Computed values

CoSn2F6·6H2O (space group P-1, No. 2) by r2SCAN+U+rVV10 => E_VBM − E_VBM(opposite spin) 0.16 eV, opposite-spin CBM relative to the overall CBM 0.59 eV
LaVF6 (space group Fm-3m) by r2SCAN+U => E_VBM − E_VBM(opposite spin) 3.49 eV, opposite-spin CBM relative to the overall CBM 1.20 eV
FeCr2Ti3(PO4)6 (space group P1, No. 1) by r2SCAN+U => E_VBM − E_VBM(opposite spin) 0.09 eV, opposite-spin CBM relative to the overall CBM 0.01 eV
Na2VO(P2O7) (space group P21/c, No. 14) by r2SCAN+U => E_VBM − E_VBM(opposite spin) 0.13 eV, opposite-spin CBM relative to the overall CBM 0.02 eV
Li2NpMo2O10 (space group P-1, No. 2) by r2SCAN+U => E_VBM − E_VBM(opposite spin) 0.31 eV, opposite-spin CBM relative to the overall CBM 0.41 eV
Cu2V3(P5TeO20)(PO4) (space group P1) by r2SCAN+U => E_VBM − E_VBM(opposite spin) 1.31 eV, opposite-spin CBM relative to the overall CBM 1.54 eV
Rb4NpI7 (space group C2/m, No. 12) by r2SCAN+U => E_VBM − E_VBM(opposite spin) 0.51 eV, opposite-spin CBM relative to the overall CBM 0.82 eV
Rb3Ce2PuTe6 (space group C2/m) by r2SCAN+rVV10 => E_VBM − E_VBM(opposite spin) 0.37 eV, opposite-spin CBM relative to the overall CBM 0.55 eV